- amorphous Sb13As6Ge6Se75: r²SCAN+rVV10 (remark: a learned potential made the glass; its conductivities tend to be high) Cahill-Pohl minimum thermal conductivity at 300 K 0.25 W m-1 K-1, Cahill–Pohl κ_min in the high-temperature limit 0.25 W m-1 K-1, longitudinal elastic wave speed 2.12 km s⁻¹, transverse speed of sound 1.13 km s⁻¹
- Ba8RhPd2Pt (Cmmm, No. 65): DFT (r2SCAN) ε_1 at 633 nm -3.1, dielectric loss factor ε″ at 633 nm wavelength 8.6
- TlBiSnCl6 (P4_2nm, No. 102): r²SCAN+rVV10 theoretical minimum direct band gap 2.63 eV, theoretical band gap including spin-orbit coupling 1.73 eV
- K2CuMnCl5 (Cmc2_1, No. 36): r²SCAN+U+rVV10 average Bader volume of K 19.9 Å3, average Bader volume of Cu 15.4 Å3, average Bader volume of Mn 11.6 Å3, average Bader volume of Cl 29.7 Å3